Calculated properties

compound  symmetry  case  method  remark  result
CaInF₅  C2/c  Ca on the In site (Ca_In)  r2SCAN with HSE06 band edges  further charges may be stable  emission width at 300 K (electron capture at charge 0) 0.84 eV
OsN₂  Pnnm  -  MS-B86bl  -  formation energy 0.80 eV/atom
chalcopyrite AgInTe₂  -  Te interstitial (Teᵢ)  r2SCAN+rVV10 with HSE06 band edges  -  transition level above valence band (+1/0) 0.19 eV; transition level below conduction band (+1/0) 0.80 eV
NbNiRhPt  I-4m2  -  DFT (r2SCAN)  -  states at Fermi level with spin-orbit coupling 0.79 per eV per atom; cohesive energy with spin-orbit coupling 5.87 eV/atom
Hf₃SnO₈ (112)  P-1  -  DFT (r2SCAN)  -  surface energy 1.37 J/m2
RbGaBiH  P3m1  -  r2SCAN+rVV10  -  electron mass (in the ab plane) 0.015 m_e; electron mass (along c) 0.39 m_e
GeNTe  Cm  -  r2SCAN+rVV10  -  bulk over shear modulus 1.60; longitudinal sound speed 2.47 km/s; transverse sound speed 1.44 km/s; mean sound speed 1.60 km/s; Debye temperature 154 K; minimum lattice thermal conductivity 0.31 W/(m K)
Hg₀.₂₅Mg₀.₇₅S₀.₈₇₅Te₀.₁₂₅–GaP₁₋ₓSbₓ (x = 0.625) heterointerface grown on InP(110)  -  -  HSE06 with spin–orbit coupling  this method failed a lab check: barrier for electrons  electron barrier from the first layer into the second 0.280 eV
CsLi₂AcBi₂  P-3m1  -  r2SCAN+rVV10  -  electrons per atom (filled shells, Cs 5p) 6.0; band centre from the valence band top (filled shells, Cs 5p) -9.48 eV; electrons per atom (filled shells, Ac 6d) 2.0; electrons per atom (filled shells, Ac 5f) 0.4; band centre from the valence band top (filled shells, Ac 5f) -1.99 eV; electrons per atom (filled shells, Bi 6s) 1.6
HgSnF6  R-3  -  hybrid DFT (HSE06)  -  calculated band gap 4.49 eV
Ca₂Au₃ZnGa₄  P-4m2  -  DFT (r2SCAN)  -  width of hyperbolic range 0.00 eV; mean interband ε2 from 800 to 2500 nm 28
CaAu₅/GaN(000-1) contact  -  -  DFT (r2SCAN)  -  interface energy 0.63 J/m²
MnFe₃Nb₈O₂₄  P1  -  r2SCAN+U  -  electrons per atom (filled shells, O 2p) 4.9; band centre from the valence band top (filled shells, O 2p) -4.26 eV
glassy Al₀.₈₁Si₀.₁₉O₁.₅₉₅  -  -  r2SCAN+rVV10  a learned potential made the glass; this method failed its lab check; its conductivities tend to be low  Allen-Feldman thermal conductivity at 300 K 1.34 W/(m K); thermal diffusivity at 300 K 0.574 mm²/s
Zr₃VN₄  Pmm2  with the lattice vectors of Zr₃TiN₄  DFT (PBEsol)  -  resistivity at 300 K 45.8 μΩ cm
K₂Cd(SeO₃)₂  R-3m  F replacing O (F_O)  r2SCAN with HSE06 band edges  -  unpaired electrons (charge +1) 0.00; unpaired electrons (charge 0) 1; unpaired electrons (charge -1) 0.00